At the r²SCAN+U level, K2PuCl4F2 (P-1, triclinic) shows a magnetic polarization J of 0.20 T.
According to r2SCAN meta-GGA, Hf4FeCo3 (I4/mmm, tetragonal) has a magnetic polarization J of 0.29 T and a spin polarization of the density of states at the Fermi level of 65 %.
According to r2SCAN meta-GGA, Tl2PuF6 (P42/mnm) has a magnetic polarization J of 0.23 T.
At the r2SCAN meta-GGA level, Mn2VGe (P4/mmm, tetragonal) shows a magnetic polarization J of 0.99 T and a spin polarization of the density of states at the Fermi level of 6 %.